formula & symmetry & theory & remark & result \\
\hline
KLaSn$_{2}$O$_{6}$ & C2/m, #12 & MACE-MPA-0 (machine-learned potential) & - & volume of the unit cell 380.6 Å³; number of atoms in the cell 20; volume per atom 19.03 Å³ \\
NaSrPd4 & Cmmm & DFT (LDA) & - & volume of the unit cell (12 atoms) 229.9 Å³; volume per atom 19.16 Å³ \\
CaLu$_{2}$S$_{3}$ & P$\bar{3}$m1, #164 & PET-OMat-S (machine-learned potential) & - & volume of the unit cell 123.3 Å³; number of atoms in the cell 6 \\
YVI$_{5}$ & P2/c, #13 & r2SCAN+U+rVV10 & - & volume of the unit cell 1060 Å³; number of atoms in the cell 28 \\
Rh$_{5}$Si$_{3}$ & Pbam, #55 & DFT-r2SCAN & - & volume of the unit cell 211.4 Å³; number of atoms in the cell 16 \\
Al$_{3}$NiRu & P3m1, #156 & DFT (LDA) & - & volume of the unit cell 70.98 Å³; number of formula units Z 1; volume per atom 14.20 Å³ \\
In$_{3}$Ga$_{5}$Se$_{5}$S$_{3}$ & P3m1, #156 & PET-MAD-S 1.6+D3(BJ) (machine-learned potential) & - & volume of the unit cell 400.2 Å³; number of atoms in the cell 16 \\
Pt2HfGe2 & I4/mmm & SevenNet-l3i5 (machine-learned potential) & doubtful: it relaxed to a cell whose proportions differ from the given one's by over 8% & volume of the unit cell 175.9 Å³; number of atoms in the cell 10; volume per atom 17.59 Å³ \\
Pd$_{3}$CuZn & Cmcm, #63 & PET-OMat-S (machine-learned potential) & - & volume of the unit cell (Z = 4) 285.6 Å³ \\
RbFeTe2 & I-4m2 & DFT-r2SCAN & - & volume of the unit cell 271.1 Å³; number of atoms in the cell 8; volume per atom 33.89 Å³ \\
Ba$_{2}$Ni$_{3}$ & P$\bar{3}$m1, #164 & PET-OMat-S (machine-learned potential) & - & volume of the unit cell 142.4 Å³; number of formula units Z 1 \\
Pt$_{5}$CoSi$_{2}$Ge & Amm2, #38 & DFT-PBEsol & - & volume of the unit cell 254.4 Å³; number of atoms in the cell 18 \\